SevenNet-0 (machine-learned potential) run on MoRhCo₂ (space group P3m1) finished: conventional cell volume = 52.23 Å³, number of atoms in the cell = 4, volume per atom = 13.06 Å³
DFT (r2SCAN) run on Rb26Si6O25 (space group P-3) finished: volume of the conventional unit cell = 1227 Å³, number of atoms in the cell = 57, volume per atom = 21.53 Å³
PET-OMat-S (machine-learned potential) run on Cr₃Ni (space group Pm3̄n) finished: unit-cell volume = 90.51 Å³, number of atoms in the cell = 8, volume per atom = 11.31 Å³
DFT-PBE run on Ba2TaTiO6 (space group Fm-3m) finished: volume of the unit cell = 542.3 Å³, number of atoms in the cell = 40
r2SCAN+U+rVV10 run on Cs₂CrSnCl₆ (space group I4/mmm) finished: volume of the conventional unit cell (20 atoms) = 588.2 Å³, volume per atom = 29.41 Å³
PET-MAD-S 1.6 (machine-learned potential) run on NaCuSe (space group P4/nmm) finished: volume of the conventional unit cell (Z = 2) = 111.5 Å³
vdW-DF3-opt2 run on Ag2GeS3 (space group Cmc21) finished: unit cell volume = 534.0 Å³, number of formula units Z = 4
DFT (r2SCAN) run on Sc₃ZrO (space group Cm) finished: unit cell volume (20 atoms) = 384.0 Å³
GFN1-xTB (tight binding) run on corundum-type Ti₂O₃ finished: volume of the conventional unit cell (hexagonal axes) = 284.0 Å³, number of formula units Z = 6, volume per atom = 9.468 Å³
DFT (r2SCAN) run on V₄W₂Al₃C₃ (space group C2/c) finished: unit cell volume (48 atoms) = 589.9 Å³
rev-vdW-DF2 run on CdSnZnO3 (space group P4mm) finished: volume of the unit cell (12 atoms) = 187.5 Å³, volume per atom = 15.63 Å³
EAM (force field) run on CoNi₂Cu (space group Pmm2) finished: volume of the conventional unit cell = 44.69 Å³, number of atoms in the cell = 4